crystal & symmetry & system & method & frequency at 50% cumulative lattice thermal conductivity [cm-1] & frequency at 90% cumulative lattice thermal conductivity [cm-1] \\
\hline
Sc2CF2 & P-3m1 & T = 300 K & r2SCAN+rVV10 & 123 & 271 \\
BaTm2Se4 & Pnma & at 600 K & r2SCAN+rVV10 & 39 & 90 \\
KNd2CuS4 (potassium neodymium copper sulfide) & Cmcm & T = 600 K & r2SCAN & 40 & 102 \\
monoclinic scandium sesquioxide & - & T = 300 K & r2SCAN & 98 & 292 \\